Compound & Symmetry & System & Method & Remark & Result \\
\hline
InAlP2 & P3m1 & - & PBEsol & - & volume 22.8 Å³ per atom \\
SrB2F8 & P-3m1 & - & DD-r2SCANH & - & calculated band gap 14.35 eV \\
C16H12CoN6S2 (100) surface & C2/c & top layer a half layer of H, then H, C, C, H, C, C, a half layer of H and C & r2SCAN+rVV10 & - & outer atoms move out from slab middle (H) -0.06 Å \\
ordered SrZr0.5Ti0.5O3 & P4mm & - & r2SCAN with spin–orbit coupling & - & valence spin splitting 0.00 meV; conduction spin splitting 0.00 meV \\
BaGaAsF & P4/nmm & - & r²SCAN & - & shear modulus 15.4 GPa; Young's modulus 41.5 GPa; Poisson ratio 0.35; density 5.56 g/cm³; hydrostatic bulk modulus 44.7 GPa; universal anisotropy index 1.5 \\
Nb2Ru7 & C2/m & - & r²SCAN & - & mean distance from the Ru site to its first shell of neighbours 2.752 Å \\
CuAu6Sn & C2/m & Sn-119 Moessbauer spectrometry & r²SCAN & - & isomer shift against CaSnO3 or SnO2 (Sn) 2.25 mm/s; quadrupole splitting (Sn) 0.88 mm/s; field gradient Vzz (Sn) -10.5 ×10²¹ V/m²; field gradient's asymmetry (Sn) 0.24 \\
stannite copper zinc silicon sulfide & - & antimony incorporated on the sulfur sublattice, 1 of 16 replaced & r2SCAN+D3(BJ)-ATM & doubtful: it includes the strain energy of another functional's geometry & substitution energy 2.69 eV \\